Calculated properties

r2SCAN+U predicts that F12K2Ni3Pd (R-3m, no. 166) has a magnetic moment of 0.11 Bohr magnetons per atom. r2SCAN predicts that Sc6PdGa2 (Immm) has a magnetic moment of 0.05 Bohr magnetons per atom. r2SCAN+rVV10 predicts that FeS4Y2 (Pbam, no. 55) has a magnetic moment of 0.00 Bohr magnetons per atom. r2SCAN gives NaPu3S4 (Cmmm, no. 65) a magnetic moment of 2.12 Bohr magnetons per atom. r2SCAN gives LiMnIrO6 (P-31m) a magnetic moment of 0.22 Bohr magnetons per atom. r2SCAN gives InMgN3Si (P42nm, no. 102) a magnetic moment of 0.00 Bohr magnetons per atom. r2SCAN gives D022 Al3Nb a magnetic moment of 0.00 Bohr magnetons per atom. r2SCAN predicts that GeMg6Sb (P4/nmm, no. 129) has a magnetic moment of 0.00 Bohr magnetons per atom. r2SCAN predicts that CuGeIn2O6 (Pmmn, no. 59) has a magnetic moment of 0.00 Bohr magnetons per atom. r2SCAN+U gives Fe4O21Se6 (P-1, no. 2) a magnetic moment of 0.00 Bohr magnetons per atom. r2SCAN predicts that ClO4ScW (P4/nmm, no. 129) has a magnetic moment of 0.00 Bohr magnetons per atom. r2SCAN predicts that orthorhombic Co2P has a magnetic moment of 0.00 Bohr magnetons per atom. r2SCAN predicts that BaCoN3 (Cmcm) has a magnetic moment of 0.00 Bohr magnetons per atom. PBEsol+SOC predicts that Al2Ir3Mn (P-3m1, no. 164) has a magnetic moment of 0.67 Bohr magnetons per atom. r2SCAN predicts that CaCoLaNbO6 (P21, no. 4) has a magnetic moment of 0.00 Bohr magnetons per atom. r2SCANh predicts that BaO2Pb (C2/c, no. 15) has a magnetic moment of 0.00 Bohr magnetons per atom. r2SCAN+U gives AlCrO6Y2 (P21/c, no. 14) a magnetic moment of 0.00 Bohr magnetons per atom. r2SCAN+U gives Ni2NpO8Pt (Cmmm, no. 65) a magnetic moment of 0.42 Bohr magnetons per atom. r2SCAN+U predicts that Ge2O27W9 (Cm, no. 8) has a magnetic moment of 0.00 Bohr magnetons per atom. MVS predicts that Cd2ClI5Mn (Cm, no. 8) (uniaxial strain ε = +3% along [100]) has a magnetic moment of 0.56 Bohr magnetons per atom. r2SCAN predicts that YSc9Zr2 (P4/mmm) has a magnetic moment of 0.00 Bohr magnetons per atom. r2SCAN+rVV10 gives CuLa6Sb2 (P-62m, no. 189) a magnetic moment of 0.31 Bohr magnetons per atom. r2SCAN predicts that LaAgRuO4 (P21/c) has a magnetic moment of 0.00 Bohr magnetons per atom. BEEF-vdW predicts that GdSeO3Cl (Pnma) has a magnetic moment of 1.17 Bohr magnetons per atom. SCAN gives B2C5LiN (Pnma, no. 62) a magnetic moment of 0.00 Bohr magnetons per atom. r2SCAN predicts that full-Heusler Co2FeIn has a magnetic moment of 1.37 Bohr magnetons per atom. TASK predicts that Ca3HfMn2O9 (P-3m1, no. 164) (lattice parameters set to Sr3HfMn2O9 values) has a magnetic moment of 0.00 Bohr magnetons per atom. LDA gives FeSnU (P-62m, no. 189) (remark: doubtful) a magnetic moment of 0.36 Bohr magnetons per atom. r2SCAN predicts that Hf5BN4 (Cmcm) has a magnetic moment of 0.00 Bohr magnetons per atom. r2SCAN+rVV10 gives LaSb2Ti (P4/nmm, no. 129) a magnetic moment of 0.00 Bohr magnetons per atom. r2SCAN+rVV10 gives CeCs4La3S8 (R-3m, no. 166) a magnetic moment of 0.06 Bohr magnetons per atom. PBEsol predicts that the (11-20) surface plane of FePd3 (R-3m, no. 166) (4.1-Å-thick slab) has a magnetic moment of 1.04 Bohr magnetons per atom.